Simulation summary

When La₂Pd₄Sn₃ (Cmce) is calculated with DFT (r2SCAN), the energy above the convex hull is 42 meV per atom, the E_coh per atom is 4.62 eV atom⁻¹, the density of states at the Fermi level is 0.35 per eV per atom, the bare Sommerfeld coefficient is 7.47 mJ/(mol K²), the D_calc is 8.98 g/cc and the formation energy with SOC is -0.833 eV atom⁻¹.

We ran PBEsol+DMFT on NaRuPb₂O₆ (R3) and found that its electronic specific heat coefficient is 42.99 mJ/(mol K²).